First-principles data

| formula | space group | case | functional | RPBE band gap [eV] | experiment |
|---|---|---|---|---|---|
| triclinic Hg2TiI6 | P-1 | compare: mixture | RPBE | 0.90 | - |
| rhombohedral BaGe6 | R-3c | compare: mixture | RPBE | 0.00 | - |
| tetragonal HfV2 | I4_1/amd | compare: elements | RPBE | 0.00 | HfV2 (C15 Laves (MgCu2 type), Fd-3m): band gap = 0 eV (a metal, no gap) |